orthorhombic CsGaO<sub>2</sub> (space group No. 46) by r2SCAN meta-GGA → E<sub>form</sub> -2.0 eV/atom